{"compound": "MgPbCl6", "space_group": "R3", "method": "r²SCAN+rVV10", "cell volume (hexagonal axes, 24 atoms) [Å³]": 624.2}